Crystal; Symmetry; Case; Theory; Remark; Result
rutile germanium dioxide; -; N–vacancy defect pair (NO–VO); DFT (r2SCAN); -; "binding energy (positive if they attract) (N_O(0) + v_O(+2) → N_O–v_O(+2)) 0.46 eV; binding energy (positive if they attract) (N_O(-1) + v_O(+2) → N_O–v_O(+1)) 1.43 eV; binding energy (positive if they attract) (N_O(-1) + v_O(0) → N_O–v_O(-1)) 0.39 eV"
Mo(110) on TeO2(101) (paratellurite structure); -; -; r2SCAN+rVV10 with HSE06 band edges; the interface didn't stay intact; electron barrier 1.76 eV
junction between SrZrO₃ and CaZrO₃, (001) orientation, at the in-plane lattice constant of LaInO₃; -; -; a dielectric-dependent hybrid with spin–orbit coupling; this method failed a lab check: barrier for electrons; electron barrier from the first layer into the second 0.133 eV
K₂CoN₂O₄Cl₂; P1̄, triclinic; -; hybrid DFT (HSE06); -; sizes of the largest moments within atomic spheres (Co) 2.62 μB
NaEuGeO4; Pnma; -; hybrid DFT (HSE06); -; theoretical band gap 3.55 eV
FePt6Ni; P4/mmm; -2% biaxial strain in the (001) plane; PBEsol+SOC; -; "density of states within about 0.2 eV of the Fermi level 1.172 states/eV per atom; largest spin moment on one atom 3.058 μB; largest orbital moment on one atom, in size 0.084 μB"
Cu4ZnSi2S7; Cc; -; hybrid DFT (HSE06); -; energy of formation -0.63 eV/atom
V₄CuLiO₁₂; C2, monoclinic; -; DFT (r2SCAN); -; "effective density of valence states at 300 K 8.6e+19 per cm³; distance to the next valence band of its spin 0.14 eV; distance to the valence top of the other spin 0.14 eV"
Au₂V₃; I4/mmm, tetragonal; -; DFT (r2SCAN); -; largest spin moment within a sphere 1.48 μB
Ni₃PtMn₂; P4/mmm, tetragonal; -; OFR2; doubtful: it includes the strain energy of another functional's geometry; energy of formation -0.09 eV/atom
MgAg₂GeS₄; Pmn2₁, orthorhombic; conduction electrons; r2SCAN with spin–orbit coupling; -; "highest power factor over relaxation time (with a coefficient of at least 100 microvolt per K, 600 K) 5.2 ×10¹⁰ W/(m K² s); highest power factor over relaxation time (with a coefficient of at least 100 microvolt per K, 900 K) 10 ×10¹⁰ W/(m K² s)"
AuAgPd₁₄; Amm2, orthorhombic; -; r2SCAN with spin–orbit coupling; -; "orbital moments (spins along b, Au) 0.034 μB; orbital moments (spins along c, Au) 0.023 μB"